First-principles data

CdSnSTe (Cm) by GGA-PBEsol -> volume of the conventional unit cell (Z = 4) 481.3 Å³
TiWN (P31m) by r2SCAN meta-GGA -> cell volume (Z = 3) 108.3 Å³
β-H$_{2}$NiO$_{2}$ by rev-vdW-DF2 -> unit cell volume (Z = 1) 38.02 Å³
Ca$_{2}$MgAsBi (Cmc2$_{1}$) by HSE06 hybrid DFT -> cell volume V 576.1 Å³, number of atoms in the cell 20, volume per atom 28.81 Å³